We ran HSE06 hybrid DFT on Ga1 P1 Ta1 (P4/nmm) (constrained to the TaSiP lattice) and found that its lowest ω_opt(Γ) (< 0 if imaginary) is 90.44 1/cm.
We ran DFT (PBEsol) on Cd2 Hf1 O6 Sn1 (R3) (biaxially strained by +3% in the (0001) plane) and found that its lowest ω_opt(Γ) (< 0 if imaginary) is 66.23 1/cm, its mean electronic dielectric constant ε∞ is 5.229, its mean long-wavelength refractive index is 2.287 and its refractive index difference ne − no is -0.104.
We ran r2SCAN meta-GGA on Au1 Ba4 Zn1 (P4/mmm) and found that its lowest ω_opt(Γ) (< 0 if imaginary) is 18.33 1/cm.
We ran r2SCAN+D3(BJ) on B2 Br1 I5 (Pm) (under 6 GPa) and found that its lowest ω_opt(Γ) (< 0 if imaginary) is 51.84 1/cm.
We ran r2SCAN+D3(BJ) on S (P3221) (-0.75% uniaxial strain along [0001]) and found that its lowest ω_opt(Γ) (< 0 if imaginary) is 23.15 1/cm.
When Cl2 K1 (I4/mmm) is calculated with r2SCAN meta-GGA, the lowest ω_opt(Γ) (< 0 if imaginary) is 36.54 1/cm.
We ran PET-OMAD-S (machine-learned potential) on CaMgIn (P4/nmm) and found that its lowest ω_opt(Γ) (< 0 if imaginary) is 71.86 1/cm.
When tetragonal lead(II) titanate is calculated with r2SCAN meta-GGA, the lowest ω_opt(Γ) (< 0 if imaginary) is 98.85 1/cm.